With r2SCAN+rVV10, we obtain for VPSO7 in P21 a unit cell volume of 255.8 Å³ and a number of atoms in the cell of 20.
With DFT (r2SCAN), we obtain for Li4Sm3Ge4 in No. 71 a conventional cell volume of 430.8 Å³ and a number of formula units Z of 2.
Calculations on Ba3Zn3Al in No. 63 with DFT (r2SCAN) yield a unit-cell volume (Z = 4) of 873.6 Å³.
Calculations on Rh4PdNi in No. 38 with MACE-MPA-0 (machine-learned potential) yield a unit cell volume of 166.5 Å³ and a number of formula units Z of 2.
With vdW-DF-cx, we obtain for Ti3Pt in Pm-3n a volume of the unit cell of 124.7 Å³ and a number of formula units Z of 2.
Calculations on NaNiF3 in No. 221 with r2SCAN+U yield a conventional cell volume (Z = 1) of 61.00 Å³.
With DFT (r2SCAN), we obtain for Mo2GeB2 in No. 59 a conventional cell volume of 112.2 Å³, a number of formula units Z of 2 and a volume per atom of 11.22 Å³.
Calculations on W2IrCo in No. 139 with DFT (r2SCAN) yield a unit cell volume of 111.5 Å³ and a number of atoms in the cell of 8.
With DFT (r2SCAN), we obtain for NaZrPO5 in No. 15 a conventional cell volume of 409.5 Å³ and a number of atoms in the cell of 32.
With r2SCAN+SOC, we obtain for Ca2ScPt7P3 in No. 119 a volume of the conventional unit cell of 441.7 Å³ and a number of formula units Z of 2.
With r2SCAN+D4, we obtain for Cs3AuO in No. 194 a cell volume of 370.7 Å³, a number of atoms in the cell of 10 and a volume per atom of 37.07 Å³.
Calculations on GeSi8As7 in No. 10 with r2SCAN0 yield a unit cell volume (32 atoms) of 770.6 Å³.
Calculations on Co2Pt in No. 141 with MEAM (force field) yield a conventional cell volume of 308.8 Å³, a number of atoms in the cell of 24 and a volume per atom of 12.87 Å³.
With MS0, we obtain for SrH4O2Cl2 in No. 12 a unit cell volume of 314.5 Å³ and a number of atoms in the cell of 18.
Calculations on Li3Rh2Al4 in No. 164 with DFT (r2SCAN) yield a volume of the conventional unit cell (9 atoms) of 123.7 Å³ and a volume per atom of 13.74 Å³.
Calculations on Hf3VSe8 in No. 12 with PBE+D3(BJ) (remark: doubtful) yield a unit-cell volume of 545.1 Å³, a number of atoms in the cell of 24 and a volume per atom of 22.71 Å³.